PdNiGe2Si2 (space group R-3m) / GGA-PBEsol / elastic constant C33: 175.0 GPa / elastic constant C44: 26.02 GPa / Poisson's ratio from the Hill-averaged bulk and shear moduli: 0.414 / longitudinal sound velocity vl (polycrystalline): 5.038 km s⁻¹ / polycrystalline transverse sound velocity: 1.931 km s⁻¹ / Debye characteristic temperature from elastic data: 261.4 K
Ag4CuSn3Se8 (space group #12) / r²SCAN / 4d orbital population per Ag atom (occupied states): 9.8 / silver 4d band centre (filled states only, Fermi level at zero): -4.01 eV / 3d orbital population per Cu atom (occupied states): 9.6 / copper 3d band centre (filled states only, Fermi level at zero): -2.68 eV / 5s orbital population per Sn atom (occupied states): 1.6 / tin 5s band centre (filled states only, Fermi level at zero): -6.85 eV